Simulation summary

We ran DFT (LDA) on ReO3-type tungstic oxide and found that its unit cell volume is 54.48 Å³, its number of atoms in the cell is 4 and its volume per atom is 13.62 Å³.
When rhombohedral TaMoN in R3m is calculated with PET-OMAD-S (machine-learned potential), the unit cell volume (hexagonal axes, 9 atoms) is 111.5 Å³.
When trigonal NiCrSe₂ in P3̄m1 is calculated with DFT (r2SCAN), the unit cell volume (4 atoms) is 68.00 Å³.
When tetragonal La₂Ag₄Zn₃Al in P4̄m2 is calculated with DFT (r2SCAN), the conventional cell volume is 210.8 Å³ and the number of formula units Z is 1.
We ran DFT (r2SCAN) on monoclinic Cs₃Ti₁₀O₁₀N₅ in C2/m and found that its volume of the unit cell is 736.4 Å³, its number of formula units Z is 2 and its volume per atom is 13.15 Å³.
When tetragonal CaWS₄ in I4₁/a is calculated with DFT-PBEsol, the unit cell volume (24 atoms) is 559.8 Å³.
We ran HSE06+D3 on monoclinic FeInIrS₅ in C2/m and found that its volume of the conventional unit cell is 614.7 Å³ and its number of atoms in the cell is 32.
We ran MS-B86bl on Ag2SnSTe2 in Cmc21 and found that its unit cell volume (Z = 4) is 728.2 Å³ and its volume per atom is 30.34 Å³.